{"compound": "SnCrGaO6(100) surface", "space_group": "P42nm", "system": "3 O termination above GaCrSn", "method": "DFT (r2SCAN)", "isotropic part of the surface stress tensor (positive for tension) [N/m]": 0.0}
{"compound": "Ag2Pd2Sr3Ge4(010) surface", "space_group": "Immm", "system": "Ag2Pd2Sr3Ge4 termination above Ag2Pd2Sr3Ge4", "method": "DFT (r2SCAN)", "isotropic part of the surface stress tensor (positive for tension) [N/m]": 0.6}
{"compound": "indium(III) sulfide(010) surface", "space_group": "Cc", "system": "InS2 termination above InS", "method": "r²SCAN+rVV10", "isotropic part of the surface stress tensor (positive for tension) [N/m]": -0.3}
{"compound": "ytterbium hexaboride(100) surface", "space_group": "Pm-3m", "system": "a half layer of Yb termination above B", "method": "DFT (r2SCAN)", "isotropic part of the surface stress tensor (positive for tension) [N/m]": -0.3}
{"compound": "Rh5Ge3(010) surface", "space_group": "Pbam", "system": "a half layer of RhGe termination above Rh", "method": "DFT (r2SCAN)", "isotropic part of the surface stress tensor (positive for tension) [N/m]": 2.1}
{"compound": "CaCu5-type Pt5Nd(10-11) surface", "system": "a half layer of Pt termination above Pt and NdPt2", "method": "DFT (r2SCAN)", "isotropic part of the surface stress tensor (positive for tension) [N/m]": 1.7}
{"compound": "UIrGa5", "space_group": "P4/mmm", "system": "(001) surface, ending in half a plane of Ir over 2 Ga", "method": "DFT (r2SCAN)", "isotropic part of the surface stress tensor (positive for tension) [N/m]": 0.5}
{"compound": "Ni3Sn4", "space_group": "C2/m", "system": "(010) surface, ending in Ni3Sn4 over Ni3Sn4", "method": "DFT (r2SCAN)", "isotropic part of the surface stress tensor (positive for tension) [N/m]": 1.7}